Simulation summary

CaMg9Ni3 (C2/m)
functional: r²SCAN
Im ε_inter at ħω = 0.5 eV: 97
Im ε_inter at ħω = 0.75 eV: 55
Im ε_inter at ħω = 1 eV: 36
Im ε_inter at ħω = 1.25 eV: 23
Im ε_inter at ħω = 1.5 eV: 21
Im ε_inter at ħω = 2 eV: 21

ZrCoNiAl (F-43m)
functional: r²SCAN
number of electrons in occupied 3p states per Al atom: 2.6
mean energy of the filled aluminum 3p states measured from the Fermi level: -3.17 eV

HfRhCu₂ (I4/mmm, no. 139)
functional: r²SCAN
DOS at EF with SOC: 0.31 per eV per atom
E_coh (SOC): 5.25 eV atom⁻¹

KAgSe (P4/nmm, no. 129)
functional: r2SCAN and r2SCAN+rVV10
max. polar LO freq.: 172 cm^-1